First-principles data

At the r²SCAN+rVV10 level, Au3AgBa2Sb4 (space group P-4m2) shows an avg. Bader charge (Ba) of 1.34 e, an avg. Bader charge (Ag) of -0.14 e, an avg. Bader charge (Au) of -0.76 e and an avg. Bader charge (Sb) of -0.06 e.

At the r²SCAN+rVV10 level, ZrP2Se6 (space group R3) shows a stiffness matrix element C11 of 52.7 GPa, a stiffness matrix element C12 of 17.5 GPa, a stiffness matrix element C13 of 2.4 GPa, a stiffness matrix element C33 of 25.7 GPa, a stiffness matrix element C44 of 7.9 GPa and a stiffness matrix element C14 of -0.4 GPa.

At the r²SCAN level, In2CaS4 (space group Imma) shows a mean Bader atomic volume of calcium of 12.7 Å³, a mean Bader atomic volume of indium of 17.7 Å³ and a mean Bader atomic volume of sulfur of 30.4 Å³.

At the r²SCAN level, Co2ZrHfSb2 (space group Pm) shows a bulk modulus B of 149 GPa.